Computed values

| compound | space group | system | theory | remark | surface energy σ [J/m^2] |
|---|---|---|---|---|---|
| CsKAs | R-3m, rhombohedral | (0001) face | r2SCAN | - | 0.11 |
| rhombohedral BaTiO3 | R3m | (12-32) surface | r2SCAN | - | 1.06 |
| TlHgCl3 | Pnma, orthorhombic | (001) face | r2SCAN+rVV10 | - | 0.21 |
| ordered Hf0.75Zr0.25O2 | P2, monoclinic | (10-1) face | r2SCAN | - | 1.80 |
| Co4CuGa5 | P4/mmm | (110) surface, 4.0 Å film | PET-OMat-S (machine-learned potential) | - | 1.30 |
| TcMn4Os3 | P-6m2, hexagonal | (0001) face | r2SCAN | - | 2.15 |
| Cu2ZnSiSe2S2 | Fmm2 | (010) surface, ending in half a plane of Cu over Se | r2SCAN | - | 0.61 |
| scheelite-type LiBiF4 | - | (101) face, 14.3 Å film | PBEsol+D3(BJ) | doubtful: it includes the strain energy of another functional's geometry | 0.74 |
| AlB2-type HfB2 | P6/mmm | (10-11) surface, 10.6 Å film | PET-OMat-S (machine-learned potential) | - | 2.72 |
| InNb3Te2I6 | P3m1, trigonal | (10-13) face | r2SCAN+rVV10 | - | 0.19 |
| Ge2Sb2S5 | P-3m1, trigonal | (11-21) face, outermost layer S, subsurface Ge | r2SCAN+rVV10 | - | 0.34 |
| Rh5Zn4Si | P4/mmm | (110) surface, 4.2 Å film | rev-vdW-DF2 | doubtful: it includes the strain energy of another functional's geometry | 1.90 |